Calculated properties

With r²SCAN shifted to the HSE06 gap, we obtain for rhombohedral Li₃Y₃SnS₈ (R-3m) a refractive index in the long-wavelength limit of 2.37, an ion-clamped dielectric constant of 5.61, a refractive index at a wavelength of 589 nm of 2.51, a Δn (long-wavelength limit) of 0.118, a birefringence at 589 nm of 0.184 and a threshold energy for direct absorption of 1 per micrometer of 1.86 eV.
Calculations on rhombohedral K₄CdCl₆ (tetrapotassium cadmium hexachloride) (R-3c) with HSE06 yield a calculated energy gap of 5.52 eV.